{"compound": "trigonal PtTiS₂", "space_group": "P3m1, #156", "method": "r²SCAN", "volume of the unit cell [Å³]": 70.56, "number of formula units Z": 1}
{"compound": "hexagonal ScPdSi", "space_group": "P6₃/mmc, #194", "method": "LAK", "unit cell volume [Å³]": 101.7, "number of atoms in the cell": 6}
{"compound": "triclinic MgRu₃Sb₃", "space_group": "P1, #1", "method": "r2SCAN+rVV10", "cell volume (Z = 10) [Å³]": 1259, "volume per atom [Å³]": 17.99}
{"compound": "hexagonal KAs₄O₆Br", "space_group": "P6/mmm, #191", "method": "SevenNet-l3i5 (machine-learned potential)", "conventional cell volume [Å³]": 229.4, "number of atoms in the cell": 12, "volume per atom [Å³]": 19.11}
{"compound": "monoclinic Pd₂GaAl₂", "space_group": "C2/m, #12", "method": "r²SCAN", "volume of the conventional unit cell [Å³]": 159.8, "number of atoms in the cell": 10, "volume per atom [Å³]": 15.98}
{"compound": "triclinic AuCuInGaTe₂Se₂", "space_group": "P1, #1", "method": "optB88-vdW", "conventional cell volume [Å³]": 229.0, "number of formula units Z": 1}
{"compound": "tetragonal SrSiP₂", "space_group": "P4₁2₁2, #92", "method": "r²SCAN", "volume of the unit cell (64 atoms) [Å³]": 1471}
{"compound": "hexagonal BeCr₃Al₉", "space_group": "P6₃/mmc, #194", "method": "GGA-PBE", "volume of the unit cell [Å³]": 376.2, "number of formula units Z": 2}
{"compound": "orthorhombic In₂PSb", "space_group": "C222, #21", "method": "GGA-PBE", "conventional cell volume [Å³]": 197.1, "number of formula units Z": 2}
{"compound": "hcp Pb", "space_group": "P63/mmc", "method": "GGA-PBEsol", "cell volume [Å³]": 59.69, "number of atoms in the cell": 2, "volume per atom [Å³]": 29.85}
{"compound": "orthorhombic Mn₂SbP₄", "space_group": "Pnma, #62", "method": "GGA-PBE", "unit cell volume [Å³]": 419.7, "number of atoms in the cell": 28, "volume per atom [Å³]": 14.99}
{"compound": "lacunar spinel GaV₄Se₈", "space_group": "F4̄3m, #216", "method": "r2SCAN+D4", "volume of the unit cell (Z = 4) [Å³]": 1047, "volume per atom [Å³]": 20.14}
{"compound": "tetragonal Nb₂WMo₂", "space_group": "I4/mmm, #139", "method": "GGA-PBE", "cell volume (10 atoms) [Å³]": 166.7}
{"compound": "rhombohedral Hf₂CN", "space_group": "R3̄m, #166", "method": "GGA-PBEsol", "cell volume (hexagonal axes) [Å³]": 142.1, "number of atoms in the cell": 12}
{"compound": "ScReB4", "space_group": "Cmmm", "method": "r²SCAN", "volume of the conventional unit cell [Å³]": 231.6, "number of atoms in the cell": 24}
{"compound": "tetragonal Sc₂WMo", "space_group": "P4mm, #99", "method": "r²SCAN", "volume of the conventional unit cell [Å³]": 78.95, "number of formula units Z": 1, "volume per atom [Å³]": 19.74}